Calculated properties

monoclinic AgPd2O4 (C2/m, no. 12)
functional: DFT-r2SCAN
net magnetic moment: 0.00 μB per atom

tetragonal Cd4BeTe5 (I-4, no. 82)
functional: r2SCAN+rVV10 and r2SCAN
electron Frohlich coupling: 0.330
electron polaron binding: 7.1 meV
electron polaron mass: 0.12 m_e
hole Frohlich coupling: 0.677
hole polaron binding: 15 meV

monoclinic Cu3In2GaO6 (C2/m, no. 12)
functional: r2SCAN+U
bulk modulus: 149 GPa

monoclinic ScGeTe3 (P21/m, no. 11)
functional: r2SCAN+rVV10
net magnetic moment: 0.00 μB per atom

trigonal Ca2Au6Ga (P-3m1, no. 164)
functional: DFT-r2SCAN
bulk modulus: 94 GPa

monoclinic Na3Bi2SbTe6 (C2/m, no. 12)
functional: AM05
remark: doubtful: it includes the strain energy of another functional's geometry
formation energy: -0.49 eV per atom

orthorhombic Ca2Zn2In (Cmmm, no. 65)
functional: DFT-r2SCAN
reflectance (450 nm): 44 %
reflectance (550 nm): 51 %
reflectance (633 nm): 65 %
reflectance (650 nm): 69 %

LiAcI4 (C2/m)
functional: r2SCAN+rVV10
volume: 41.9 Å³ per atom